Simulation summary

## Hg₂GeSe [Pmn2₁]
r2SCAN+rVV10 results
unit cell volume: 199.2 Å³
number of formula units Z: 2

## Y₂Rh₅GeB₂ [P4/mbm]
DFT-r2SCAN results
unit cell volume: 282.8 Å³
number of atoms in the cell: 20

## Al4AsN3 [P3m1]
PET-OMat-S (machine-learned potential) results
unit cell volume: 107.8 Å³
number of formula units Z: 1

## LiBH₄ [P6₃mc]
DFT-r2SCAN results
cell volume (Z = 2): 97.44 Å³
volume per atom: 8.120 Å³

## Au₈Sn₃ [C2/m]
r2SCAN+rVV10 results
cell volume (22 atoms): 435.8 Å³
volume per atom: 19.81 Å³

## NbRh [P2₁/m]
optB86b-vdW results
unit-cell volume: 63.41 Å³
number of formula units Z: 2
volume per atom: 15.85 Å³

## TaTi₂Si₃C₆ [P3m1]
PET-MAD-S 1.6 (machine-learned potential) results
volume of the conventional unit cell (Z = 1): 142.2 Å³

## LuFe2Ge2 [P4/nmm]
DFT-r2SCAN results
unit cell volume: 160.6 Å³
number of atoms in the cell: 10

## Au2SiSe3 [Cc]
DFT-PBEsol results
unit cell volume (Z = 4): 552.2 Å³
volume per atom: 23.01 Å³

## Mg(OH)F [Pnma]
DFT-r2SCAN results
conventional cell volume: 143.7 Å³
number of formula units Z: 4
volume per atom: 8.980 Å³

## MnIrSn [F-43m]
DFT-r2SCAN results
cell volume V: 232.9 Å³
number of formula units Z: 4

## GeO2 [P6322]
WC results
unit cell volume: 207.6 Å³
number of formula units Z: 4

## TlPS₃ [Immm]
DFT-HSE06 results
unit-cell volume (Z = 4): 543.0 Å³

## CsLi₃F₄ [P-62c]
DFT-r2SCAN results
cell volume: 245.0 Å³
number of formula units Z: 2
volume per atom: 15.31 Å³

## ZrSi₆C₄Ge₃ [R3m]
AM05 results
unit-cell volume (hexagonal axes): 607.9 Å³
number of atoms in the cell: 42

## HfCr3Al2C2 [P3m1]
DFT (LDA) results
volume of the conventional unit cell (Z = 1): 94.47 Å³

## Mg4S2SeTe [R3m]
DFT-HSE06 results
conventional cell volume (hexagonal axes): 626.6 Å³
number of formula units Z: 3

## Ge₃SnSeTe₃ [R3m]
DFT-r2SCAN results
cell volume V (hexagonal axes): 675.3 Å³
number of formula units Z: 3

## VPdS₂ [P-6m2]
AM05 results
unit cell volume: 60.99 Å³
number of formula units Z: 1
volume per atom: 15.25 Å³

## BaInCr2O8 [P-3]
r2SCAN+U results
volume of the conventional unit cell (12 atoms): 183.7 Å³

## moissanite-6H (SiC)
EDIP (force field) results
unit-cell volume: 124.5 Å³
number of formula units Z: 6
volume per atom: 10.38 Å³

## Sc₆FeAl₂ [P-62m]
DFT-r2SCAN results
unit cell volume (9 atoms): 188.4 Å³

## Cd6SnO8 [Fm-3m]
AM05 results
conventional cell volume (Z = 4): 829.7 Å³

## HfIrGe [P63mc]
PET-OMat-S (machine-learned potential) results
unit cell volume: 104.2 Å³
number of atoms in the cell: 6
volume per atom: 17.36 Å³